Calculated properties

Compound, Space group, Functional, Result
SrLuCuSe2S, "Cmcm, No. 63", r2SCAN meta-GGA, "band centre from the valence band top (filled shells, Se 4p) -2.71 eV; electrons per atom (filled shells, S 3p) 5.0; band centre from the valence band top (filled shells, S 3p) -3.65 eV"
BiCuTe2, "Pnma, No. 62", r²SCAN+rVV10, "band centre from the valence band top (filled shells, Te 5s) -11.42 eV; electrons per atom (filled shells, Te 5p) 4.5; band centre from the valence band top (filled shells, Te 5p) -3.03 eV"
argyrodite (Ag8GeS6), -, r2SCAN meta-GGA, "band centre from the valence band top (filled shells, S 3p) -3.13 eV"
TlSc2I6, "C2/m, No. 12", r²SCAN+rVV10, "band centre from the valence band top (filled shells, I 5p) -3.79 eV"